1. Y4PtGa3(1 0 1) surface in #44, top layer Ga, then Y and Pt: DFT (r2SCAN) vacuum work function 4.12 eV
2. TiHgGa2(1 1 0) surface in #123: DFT (r2SCAN) vacuum work function 4.48 eV
3. ZnGeAs2 in R3m, (01-12) surface, ending in half a plane of Zn over 2 As: DFT (r2SCAN) vacuum work function 5.05 eV
4. Eu3Pd4As4(1 1 2) surface in #47, top layer As, then As and EuPd: DFT (r2SCAN) vacuum work function 3.81 eV
5. ScFeB4 in Pbam, (211) surface, ending in ScFeB4 over ScFeB4: DFT (r2SCAN) vacuum work function 4.53 eV
6. MnFe5(1 0 2) surface in #38, top layer MnFe, then 2 Fe: DFT (r2SCAN) vacuum work function 4.06 eV
7. Ca2Ir3In in R-3m, (01-15) surface: DFT (r2SCAN) vacuum work function 3.69 eV
8. Sc4HfN5 in Immm, (105) surface: DFT (r2SCAN) vacuum work function 2.32 eV